[DFT (r2SCAN)] Mn2Ge (P63/mmc), no spin (remark: doubtful: it includes the strain energy of another functional's geometry): energy relative to the FM-initialized state = 799.0 meV per Mn atom